Within BSE on r2SCAN, SiN2S3O14 [P321] is found to have a linear dichroism of the N K edge of 25.54 Mb and a depth of the N K edge's first peak under the conduction band by the Bethe-Salpeter equation of 6.2 eV.
Within r2SCAN, Ca2Sn3O8 [P6_3mc] is found to have a strongest infrared line of 404 cm-1, a strongest infrared line's intensity of 2285 km/mol, a total infrared intensity of 8042 km/mol and a highest polar longitudinal frequency of 662 cm-1.
Within r2SCAN, half-Heusler HoPdBi (T/K = 600) is found to have a frequency below which heat is carried (50%) of 51 cm-1 and a frequency below which heat is carried (90%) of 105 cm-1.
BaCuScTe3 [Cmcm] was studied in r2SCAN+rVV10, where its bulk modulus equals 45 GPa.
Within PET-OMAD-S+D3(BJ) (machine-learned potential), MgLa2SnO6 [R-3] (+0.8% [0001] uniaxial strain) is found to have a lowest optical phonon at the zone centre (negative if imaginary) of 73.19 cm⁻¹.
Ca2Au9Sn [R-3m] was studied in r2SCAN, where its interband ε2 (3 eV) equals 7.5 and its interband ε2 (5 eV) equals 5.1.
BaYCuS3 [Cmcm] was studied in r2SCAN with spin–orbit coupling, where its undoped carriers of each sign (900 K) equals 1.8e+16 per cm³.
Within r2SCAN, LuY9Co8Al6 [Pm] is found to have an energy of formation of -0.25 eV/atom.
Within r2SCAN with HSE06 band edges, Zr on Nd's site in NdEr3S6 [P21/m] (remark: further charges may be stable) is found to have a zero phonon line (hole capture at charge 0) of 1.47 eV, a relaxation energy (hole capture at charge 0) of 0.30 eV, a mean phonon energy (hole capture at charge 0) of 29 meV, a lower bound on the Huang Rhys factor (hole capture at charge 0) of 10.1, a classical barrier to nonradiative capture (hole capture at charge 0) of 1.16 eV and an emission peak if radiative (hole capture at charge 0) of 1.17 eV.
Ag10InSn [C2/m] (+3% (001) biaxial strain, out-of-plane dimension fixed) was studied in r2SCAN, where its lowest optical phonon at the zone centre (negative if imaginary) equals 35.82 cm⁻¹.
Within PBEsol, Cd2PAt [I-42d] is found to have a volume of 32.1 Å³/atom.
Within r2SCAN+rVV10, Ag3(CO3)2 [P-1] (T/K = 300) is found to have a frequency below which heat is carried in 100 nm grains (50%) of 45 cm-1 and a frequency below which heat is carried in 100 nm grains (90%) of 179 cm-1.
ZrRhPdAl [F-43m] was studied in r2SCAN, where its permittivity at 633 nm (ε1) equals 3.1 and its permittivity at 633 nm (ε2) equals 10.
Within r2SCAN, CuNiPdSe4 [Imma] is found to have a plasma frequency of 2.48 eV, a rms Fermi velocity of 3.30 ×10⁵ m/s, a resistivity times mean free path of 28.6 ×10⁻¹⁶ Ω m², a lowest plasma frequency of 2.40 eV, a highest plasma frequency of 2.61 eV and a resistivity times mean free path along best axis of 26.2 ×10⁻¹⁶ Ω m².
C12H8CuMo3N4O11 [P-1] was studied in r2SCAN+rVV10, where its volume equals 10.9 Å³/atom.
Within PBEsol, Sc2InC [R-3m] is found to have a volume of 18.0 Å³/atom.
PtCu5Al4 [P3m1] (-1.2% (0001) biaxial strain) was studied in r2SCAN, where its energy relative to the unstrained cell equals 3.581 meV/atom and its mean in-plane stress, positive in tension equals -3.563 GPa.
Within r2SCAN, Pt5AlSi [P4/mmm] (remark: metallic, and in good metals electrons carry most of the heat) is found to have a bulk over shear modulus of 2.56, a longitudinal sound speed of 4.72 km/s, a transverse sound speed of 2.39 km/s, a mean sound speed of 2.68 km/s, a Debye temperature of 323 K and a minimum lattice thermal conductivity of 0.87 W/(m K).
La2YThN4 [R-3m] was studied in PBEsol, where its bulk modulus equals 152 GPa.
Within GW (G0W0 from r2SCAN), Cu2Al2Te3Se [C2] is found to have a quasiparticle weight at valence top of 0.74 and a quasiparticle weight at conduction bottom of 0.79.
Within r2SCAN+U+rVV10, Cu4GeO6 [C2] is found to have a largest atomic moment of 0.67 μB, a magnetisation of 0.00 T and a lead of parallel spins over the best other order of -33 meV per magnetic atom.
Within r2SCAN, ScRh2Sn [I4/mmm] is found to have a states at Fermi level with spin-orbit coupling of 0.30 per eV per atom.
Within r2SCAN, Y5As4S [Immm] is found to have a volume of 24.0 Å³/atom.
Within r2SCAN+rVV10, NiTe2(100) surface [Pnnm] (spin-restricted) is found to have a surface energy of 0.31 J/m2.